Calculated properties

With r2SCAN+U, we obtain for Li3Fe4CrO8 (C2/m) an electron mass parallel to the b-axis of 0.88 m₀ and an effective mass of electrons at an angle of 5° to the crystallographic c axis of 11 m₀. With r2SCAN+rVV10, we obtain for C6H18HgMnN4Sb2Se5 (P-1) an effective electron mass at 6° to the [1−10] direction of 0.25 m₀ and an effective electron mass at 14° to the [110] direction of 3.3 m₀. With r2SCAN, we obtain for Na4NpS5 (I4/m) a me* in the ab plane of 12 m₀ and an electron mass parallel to the c-axis of 1.4 m₀. With r2SCAN+rVV10, we obtain for Ba3AlSb3 (Cmce) an electron mass parallel to the c-axis of 0.46 m₀, an electron effective mass along [100] of 0.71 m₀ and an electron mass parallel to the b-axis of 0.75 m₀. With r2SCAN, we obtain for CeCuOTe (P21/m) an electron mass parallel to the b-axis of 0.87 m₀, an electron effective mass along [100] of 0.90 m₀ and an electron mass parallel to the c-axis of 32 m₀. Calculations on NaBa3Y3Si6O20 (Ama2) with r2SCAN yield an electron mass parallel to the c-axis of 0.51 m₀, an electron mass parallel to the b-axis of 0.52 m₀ and an electron effective mass along [100] of 0.56 m₀. Calculations on HfSnCl6 (P-31c) with r2SCAN+rVV10 yield a me* in the ab plane of 8.1 m₀ and an electron mass parallel to the c-axis of 21 m₀. Calculations on Li2BaPH (Cmcm) with r2SCAN yield an electron effective mass along [100] of 0.31 m₀, an electron mass parallel to the b-axis of 0.60 m₀ and an electron mass parallel to the c-axis of 0.73 m₀. Calculations on C12H12N8NiO (P-1) with r2SCAN+rVV10 yield an effective electron mass at 6° to the [110] direction of 12 m₀. Calculations on CsPaCl5 (C2/c) with r2SCAN+rVV10 yield an electron mass parallel to the c-axis of 8.8 m₀. With r2SCAN, we obtain for Ca3V2O8 (R-3m) a me* in the ab plane of 2.7 m₀ and an electron mass parallel to the c-axis of 2.7 m₀. With r2SCAN+rVV10, we obtain for Tb7RhBr12 (R-3) a me* in the ab plane of 4.4 m₀ and an electron mass parallel to the c-axis of 1.8 m₀. With r2SCAN, we obtain for K2Li2PaS4 (C2/m) an electron mass parallel to the b-axis of 2.5 m₀ and an effective mass of electrons at an angle of 3° to the crystallographic c axis of 23 m₀. Calculations on Cs2Pb3Br8 (C2/m) with r2SCAN+rVV10 yield an electron mass parallel to the b-axis of 0.36 m₀, an electron mass parallel to the c-axis of 0.61 m₀ and an electron effective mass perpendicular to the bc plane of 1.9 m₀. Calculations on HoCuS2 (Pnma) with r2SCAN yield an electron mass parallel to the b-axis of 0.32 m₀, an electron mass parallel to the c-axis of 2.7 m₀ and an electron effective mass along [100] of 3.4 m₀. With r2SCAN+rVV10, we obtain for BeH2Br2 (C2/c) an electron effective mass along [100] of 0.35 m₀ and an electron mass parallel to the b-axis of 0.35 m₀. Calculations on LaPuNIBr2 (C2/m) with r2SCAN+rVV10 yield an electron mass parallel to the b-axis of 28 m₀. With r2SCAN+rVV10, we obtain for C17H20N2O (P1) an effective electron mass at 15° to the [1−1−1] direction of 3.7 m₀, an effective electron mass at 24° to the [101] direction of 7.9 m₀ and an effective electron mass at 13° to the [11−1] direction of 13 m₀. With r2SCAN+U, we obtain for Li5Ni7O12 (C2) an electron mass parallel to the b-axis of 1.6 m₀, an effective electron mass at 4° to the [10−1] direction of 2.4 m₀ and an electron effective mass m* along a direction tilted 22° from the reciprocal axis a* of 27 m₀. Calculations on CdThBr6 (R-3) with r2SCAN+rVV10 yield a me* in the ab plane of 1.7 m₀ and an electron mass parallel to the c-axis of 1.2 m₀. Calculations on ordered Mg0.5Cd0.5Te0.5Se0.5 (R3m) with r2SCAN+rVV10 yield a me* in the ab plane of 0.17 m₀ and an electron mass parallel to the c-axis of 0.17 m₀. Calculations on Ag2CoAlF7 (P-1) with r2SCAN+U yield an electron effective mass in a direction tilted 36 degrees from the a axis of 0.55 m₀, an electron effective mass at 42° from the b axis of 0.59 m₀ and an electron effective mass m* along a direction tilted 31° from the reciprocal axis b* of 0.59 m₀. With r2SCAN+rVV10, we obtain for YCuSnTe3 (Pnma) an electron mass parallel to the c-axis of 0.41 m₀, an electron mass parallel to the b-axis of 0.44 m₀ and an electron effective mass along [100] of 0.69 m₀. Calculations on Gd2Cl3 (C2/m) with r2SCAN+rVV10 yield an electron mass parallel to the b-axis of 1.5 m₀ and an effective mass of electrons at an angle of 8° to the crystallographic c axis of 22 m₀. Calculations on PtC8H12S4 (P-1) with r2SCAN+rVV10 yield an effective electron mass at 13° to the [1−1−1] direction of 1.4 m₀, an effective electron mass at 4° to the [1−11] direction of 2.8 m₀ and an effective electron mass at 10° to the [11−1] direction of 10 m₀. Calculations on Mn3CrO8 (R-3m) with r2SCAN+U+rVV10 yield a me* in the ab plane of 4.5 m₀ and an electron mass parallel to the c-axis of 3.6 m₀. Calculations on Ca3MnO4 (Pmmm) with r2SCAN+U yield an electron mass parallel to the b-axis of 0.63 m₀, an electron effective mass along [100] of 0.90 m₀ and an electron mass parallel to the c-axis of 0.96 m₀. With r2SCAN+rVV10, we obtain for C12H13N3O5 (P-1) an effective electron mass at 3° to the [111] direction of 3.9 m₀, an electron effective mass m* along a direction tilted 21° from the reciprocal axis a* of 5.5 m₀ and an effective electron mass at 19° to the [01−1] direction of 18 m₀. With r2SCAN+rVV10, we obtain for Cs2FeTe2 (Ibam) an electron mass parallel to the c-axis of 3.6 m₀. With r2SCAN+rVV10, we obtain for Sr3P2S8 (R-3c) a me* in the ab plane of 2.5 m₀ and an electron mass parallel to the c-axis of 0.65 m₀. Calculations on KCeTe4 (P4/nbm) with r2SCAN+rVV10 yield a me* in the ab plane of 1.1 m₀ and an electron mass parallel to the c-axis of 37 m₀. Calculations on Ag4TiS4 (I-42m) with r2SCAN yield a me* in the ab plane of 1.0 m₀ and an electron mass parallel to the c-axis of 4.1 m₀.